r2SCAN gives hexagonal GaZr<sub>4</sub>C<sub>2</sub>As (P-6m2) an interband ε2 (0.5 eV) of 26, an interband ε2 (0.75 eV) of 17, an interband ε2 (1 eV) of 18, an interband ε2 (1.25 eV) of 20, an interband ε2 (1.5 eV) of 20 and an interband ε2 (2 eV) of 15.
r²SCAN and r²SCAN+rVV10 gives Ba8SrSb6 (R-3) a highest polar longitudinal frequency of 141 cm-1.
r²SCAN with HSE06 band edges gives a Co dopant on a Cu site in beta-Cu<sub>4</sub>BaS<sub>3</sub> (8f site at (0, 0.5, 0.13), most favorable growth conditions for the defect) (remark: The perfect crystal gains by a distortion that a defect or a carrier set off in another calculation, so it is probably unstable at 0 K, and these numbers are for the undistorted form) a formation energy with Fermi level in mid gap of 0.63 eV.
r2SCAN gives tetragonal Ga<sub>4</sub>Ir<sub>5</sub>Mn (P4/mmm) a states at the Fermi level per eV per atom of its element (Mn 3d) of 0.15, a states at the Fermi level per eV per atom of its element (Ir 5d) of 0.22, a states at the Fermi level per eV per atom of its element (Ga 4s) of 0.032 and a states at the Fermi level per eV per atom of its element (Ga 4p) of 0.048.
r2SCAN gives the (231) surface of NiIr4 (I4/m) a surface energy of 2.7 J/m2.
HSE06+SOC predicts that holes in LaInO3 (Imma) has a Seebeck coefficient at 300 K (doping 1e+18 per cm³) of 600 μV/K, a Seebeck coefficient at 300 K (doping 1e+19 per cm³) of 402 μV/K, a Seebeck coefficient at 300 K (doping 1e+20 per cm³) of 207 μV/K and a Seebeck coefficient at 300 K (doping 1e+21 per cm³) of 74 μV/K.
r2SCAN gives cubic Rh<sub>4</sub>Zr<sub>4</sub>Sb<sub>3</sub>As (P-43m) a volume of 20 Å³/atom.
r2SCAN predicts that hole self-trapping in scheelite-type WBaO<sub>4</sub> has a trapping energy of 0.66 eV, a level above valence band of 2.10 eV and a distortion energy of 1.44 eV.
r2SCAN predicts that Ag diffusing interstitially in diamond-cubic C (net charge 0, unpaired electrons: 3) (remark: If the spin changes on the way, to 1 unpaired electrons, the barrier in r2SCAN could be as low as 4.51 eV; If the spin changes on the way, to 1 unpaired electrons, the barrier in HSE06 could be as low as 4.36 eV) has a migration barrier (in all three dimensions) of 6.19 eV.
r2SCAN predicts that orthorhombic Ga<sub>2</sub>Rh<sub>5</sub>Si (Pbam) has a unscreened plasma energy of free electrons of 2.80 eV, a least unscreened plasma energy over polarisations of 2.21 eV, a lowest plasmon of 20.24 eV, a sunlight absorbed by an opaque piece of 39 %, a daylight through a 10 nm film of 16 % and a width of hyperbolic range of 0.00 eV.
r²SCAN+rVV10 predicts that monoclinic SnNpRb<sub>2</sub>Te<sub>4</sub> (P2/m) has a net moment of 0.0 μB/atom.
r²SCAN with HSE06 band edges predicts that a crystalline Pt<sub>3</sub>Mo/amorphous ZrO<sub>2</sub> gate stack, interfacial oxygen 4.5 nm⁻² (remark: a learned potential made the glass; doubtful) has a hole barrier of 2.675 eV.
r2SCAN predicts that tetragonal ZnWTi<sub>2</sub> (P4/mmm) has a states at Fermi level with spin-orbit coupling of 0.99 per eV per atom and a cohesive energy with spin-orbit coupling of 4.67 eV/atom.
r²SCAN+U predicts that sarcopside-type Co<sub>3</sub>P<sub>2</sub>O<sub>8</sub> (P2<sub>1</sub>/c) has a highest phonon frequency of 1145 cm-1, a highest longitudinal phonon frequency at gamma of 1145 cm-1, a mean phonon frequency of 459 cm-1, a Debye temperature of the mean phonon frequency of 881 K, a widest phonon gap of 252 cm-1 and a zero point energy of 85.5 meV/atom.
HSE06 gives cubic Dy<sub>2</sub>O<sub>3</sub> (Ia-3) (remark: 4f levels left out) a calculated least direct gap of 5.55 eV. In experiments on it, the band gap is 4.8 eV.
r²SCAN+U gives orthorhombic Pt<sub>3</sub>MnO<sub>6</sub> (Cmmm) (calculated at 600 K) a lattice thermal conductivity within one 100 nm grain (a) of 7.4 W/(m K), a lattice thermal conductivity within one 100 nm grain (b) of 6.3 W/(m K) and a lattice thermal conductivity within one 100 nm grain (c) of 11 W/(m K).
r2SCAN gives tetragonal Rh<sub>2</sub>SrSi<sub>2</sub> (I4/mmm) a resistivity times mean free path along worst axis of 21.2 ×10⁻¹⁶ Ω m².
optB86b-vdW+SOC predicts that orthorhombic VTi<sub>3</sub>S<sub>8</sub> (Immm) (remark: doubtful: it includes the strain energy of another functional's geometry) has an energy of mixing from TiS2 and VS2 in the P42/mnm structure of 15.12 meV/atom.
r²SCAN+U gives monoclinic V<sub>2</sub>MnMgO<sub>6</sub> (Cm) a mean electron mass of 22.00 m_e.
r2SCAN gives orthorhombic Pd<sub>6</sub>Pr<sub>3</sub>Sb<sub>5</sub> (Pmmn) an energy of formation of -1.0 eV/atom.
r2SCAN predicts that cubic HfSrO<sub>3</sub> (Pm-3m) has a strongest Raman line efficiency of 0 ×10⁻⁹ per cm per sr, a total Raman efficiency of 0 ×10⁻⁹ per cm per sr and a mean electronic permittivity of 4.07.
r²SCAN+rVV10 predicts that monoclinic C<sub>8</sub>H<sub>5</sub>NO<sub>6</sub> (C2/c) has an elastic constant (C11) of 34.8 GPa, an elastic constant (C12) of 10.0 GPa, an elastic constant (C13) of 24.8 GPa, an elastic constant (C22) of 37.1 GPa, an elastic constant (C23) of 3.3 GPa and an elastic constant (C33) of 30.4 GPa.
r²SCAN with HSE06 band edges predicts that a Nd dopant on a Ga site in cubic Al<sub>3</sub>GaN<sub>4</sub> (P-43m) (remark: 4f levels left out) has a transition level above valence band (+1/0) of 0.85 eV and a transition level below conduction band (+1/0) of 3.78 eV.
r²SCAN+SOC gives orthorhombic PtCa<sub>2</sub>O<sub>4</sub> (Cmmm) a undoped carriers of each sign (900 K) of 1.5e+16 per cm³.